Computed values

Pt5Cd in P4/mmm; GGA-PBEsol; conventional cell volume: 93.16 Å³; number of atoms in the cell: 6